compound & symmetry & theory & result \\
\hline
Ti3Co3Ge2Si & P-6, hexagonal & SevenNet-0 (machine-learned potential) & unit cell volume (Z = 1) 122.0 Å³; volume per atom 13.55 Å³ \\
FeCoPt2 & Pmmm, orthorhombic & EAM (force field) & cell volume 51.38 Å³; number of formula units Z 1 \\
Sr2Rh2Sb & C2/c, monoclinic & DFT-r2SCAN & unit cell volume 485.6 Å³; number of formula units Z 4 \\
CuCd2GaTe4 & I-42m, tetragonal & r2SCAN+rVV10 & cell volume V 489.3 Å³; number of atoms in the cell 16 \\
Ti4CN3 & Cmmm, orthorhombic & GFN1-xTB (tight binding) & conventional cell volume 149.7 Å³; number of formula units Z 2 \\
Li2Cd5 & P4/mbm & PET-OMAD-S (machine-learned potential) & unit cell volume 278.4 Å³; number of atoms in the cell 14 \\
BaMoTeO5F2 & P21/c, monoclinic & DFT-r2SCAN & unit cell volume (Z = 4) 612.0 Å³; volume per atom 15.30 Å³ \\
V2B & I4/mcm, tetragonal & PET-OMAD-S (machine-learned potential) & unit cell volume (Z = 4) 123.2 Å³ \\